DFT results

We ran DFT-PBEsol on Au₂AgGa (space group R3̄m) and found that its cell volume V (hexagonal axes) is 200.7 Å³ and its number of atoms in the cell is 12.
When Ac2MgIn (space group Fm-3m) is calculated with DFT (r2SCAN), the cell volume V is 557.3 Å³ and the number of formula units Z is 4.
We ran PBE+D3(BJ) on GeSe₂ (space group P3̄m1) and found that its cell volume V (Z = 1) is 66.75 Å³ and its volume per atom is 22.25 Å³.
When MoPd₇ (space group I4/mmm) is calculated with DFT (r2SCAN), the cell volume V (Z = 2) is 238.3 Å³.
We ran DFT (r2SCAN) on CaAgAsS4 (space group C2) and found that its cell volume V is 1100 Å³ and its number of formula units Z is 6.
We ran DFT-PBEsol on InAl₃As₂P₂ (space group P3m1) and found that its cell volume V is 183.0 Å³ and its number of formula units Z is 1.
We ran rev-vdW-DF2 on Sn2S3Te (space group Pmn21) and found that its cell volume V is 316.9 Å³ and its number of atoms in the cell is 12.
When Fe₂Co (space group C2/m) is calculated with DFT (r2SCAN), the cell volume V is 137.6 Å³ and the number of atoms in the cell is 12.
We ran DFT (r2SCAN) on LuBiAl2O6 (space group P4/mmm) and found that its cell volume V (Z = 1) is 102.0 Å³ and its volume per atom is 10.20 Å³.
When Pt is calculated with DFT-PBEsol, the cell volume V is 60.16 Å³ and the number of atoms in the cell is 4.
We ran PET-OMat-S (machine-learned potential) on chalcopyrite CuInTe₂ and found that its cell volume V is 498.8 Å³ and its number of formula units Z is 4.
We ran DFT (r2SCAN) on NiPdZn₁₀ (space group Imm2) and found that its cell volume V is 323.7 Å³, its number of atoms in the cell is 24 and its volume per atom is 13.49 Å³.
When Fe₄CoPd₂Ni (space group P4mm) is calculated with EAM (force field) (remark: doubtful: it relaxed to a cell whose proportions differ from the given one's by over 8%), the cell volume V is 98.93 Å³, the number of atoms in the cell is 8 and the volume per atom is 12.37 Å³.
We ran hybrid DFT (HSE06) on SrSe (space group R3m) and found that its cell volume V (hexagonal axes) is 372.8 Å³ and its number of formula units Z is 6.
We ran DFT-PBEsol on Ni₃Sb (space group Pm3̄m) and found that its cell volume V (4 atoms) is 49.88 Å³ and its volume per atom is 12.47 Å³.
We ran DFT (r2SCAN) on TaNb₂Ge₂C₂ (space group P6₃/mmc) and found that its cell volume V (14 atoms) is 198.9 Å³.
We ran DFT (LDA) on Sn₂Ga₂S₅ (space group P3̄m1) and found that its cell volume V (9 atoms) is 179.2 Å³.
We ran DFT (r2SCAN) on Au₂PdSn (space group I4̄m2) and found that its cell volume V is 142.7 Å³ and its number of atoms in the cell is 8.
When MgAl (space group Pmma) is calculated with DFT (LDA), the cell volume V is 74.95 Å³, the number of atoms in the cell is 4 and the volume per atom is 18.74 Å³.
We ran r2SCAN+rVV10 on ScHfRuCo (space group F4̄3m) and found that its cell volume V (Z = 4) is 251.9 Å³.
When Cs₂ThO₃ (space group Cmc2₁) is calculated with DFT (r2SCAN), the cell volume V is 607.0 Å³ and the number of formula units Z is 4.
When UReB₄ (space group Cmmm) is calculated with DFT (r2SCAN), the cell volume V (24 atoms) is 247.4 Å³ and the volume per atom is 10.31 Å³.
We ran DFT-PBEsol on SiC (space group P3m1) and found that its cell volume V (6 atoms) is 62.58 Å³.
We ran PET-OMat-S (machine-learned potential) on Co₂Pb₃ (space group P3̄m1) and found that its cell volume V is 107.1 Å³, its number of atoms in the cell is 5 and its volume per atom is 21.43 Å³.
When RbNaSe (space group P4/nmm) is calculated with hybrid DFT (HSE06), the cell volume V (6 atoms) is 187.6 Å³.
When AlB₃SbAs₃ (space group Pm) is calculated with DFT (r2SCAN), the cell volume V is 135.8 Å³ and the number of formula units Z is 1.
We ran DFT-PBEsol on Cs2RbAsF6 (space group Fm-3m) and found that its cell volume V is 829.5 Å³ and its number of atoms in the cell is 40.
When C14 NbFe₂ is calculated with BLYP, the cell volume V (Z = 4) is 163.2 Å³.
When B1 YBi is calculated with DFT-PBEsol, the cell volume V is 242.8 Å³ and the number of formula units Z is 4.
When CsCl-type SiRu (space group Pm3̄m) is calculated with DFT-PBEsol, the cell volume V (2 atoms) is 24.78 Å³ and the volume per atom is 12.39 Å³.
We ran r2SCAN+rVV10 on CsTbZnSe₃ (space group Cmcm) and found that its cell volume V is 712.8 Å³ and its number of atoms in the cell is 24.
We ran DFT (r2SCAN) on W₃Mo₂ (space group R3̄m) and found that its cell volume V (hexagonal axes) is 237.9 Å³ and its number of atoms in the cell is 15.